DFT results

| Formula | Space group | Theory | Result |
|---|---|---|---|
| CsCaBN2 | I-4m2, no. 119 | r²SCAN | unit-cell volume (Z = 2) 248.6 Å³; volume per atom 24.86 Å³ |
| mercury zinc sulfide HgZn3S4 | P-43m, no. 215 | B3LYP+SOC | cell volume V 177.8 Å³; number of atoms in the cell 8 |
| BaRu2BP | I4mm, no. 107 | GGA-PBEsol | volume of the conventional unit cell (Z = 2) 182.3 Å³; volume per atom 18.23 Å³ |
| CaMg3Te4 | Pm-3m | GGA-PBEsol | unit cell volume (8 atoms) 218.6 Å³ |